Simulation summary

SCAN run on SnPbSi6 [P-42m] finished: unit cell volume (8 atoms) = 188.8 Å³, volume per atom = 23.60 Å³
PET-OMAD-S+D3(BJ) (machine-learned potential) run on trigonal Li2KCsTe2 [P-3m1] finished: unit cell volume = 178.3 Å³, number of formula units Z = 1
DFT-r2SCAN run on Ba4SiGeS4Se4 [Pm] finished: unit cell volume (14 atoms) = 411.6 Å³
DFT-PBEsol run on trigonal Zn2CaPSb [P3m1] finished: unit cell volume (Z = 1) = 108.0 Å³, volume per atom = 21.59 Å³
DFT-r2SCAN run on rhombohedral SnAu2Sb2 [R-3m] finished: unit cell volume (hexagonal axes, 15 atoms) = 361.4 Å³, volume per atom = 24.09 Å³
MACE-MPA-0 (machine-learned potential) run on orthorhombic InB3Sb2As2 [Amm2] finished: unit cell volume (16 atoms) = 311.9 Å³
DFT-r2SCAN run on tetragonal Ta2RaN4 [I4/mmm] finished: unit cell volume (14 atoms) = 246.1 Å³
DFT-PBEsol run on orthorhombic Ti2As [Pnma] finished: unit cell volume = 186.5 Å³, number of formula units Z = 4, volume per atom = 15.54 Å³
PET-OMat-S (machine-learned potential) run on orthorhombic AlLaS2 [Pmn21] finished: unit cell volume (Z = 2) = 174.8 Å³
PET-MAD-S 1.6+D3(BJ) (machine-learned potential) run on monoclinic Si3GeC4 [Cm] finished: unit cell volume = 340.2 Å³, number of formula units Z = 4, volume per atom = 10.63 Å³
TM run on ScLaSi2 [Amm2] finished: unit cell volume (Z = 2) = 173.9 Å³
r2SCAN+rVV10 run on cubic ScHO [F-43m] finished: unit cell volume = 116.4 Å³, number of atoms in the cell = 12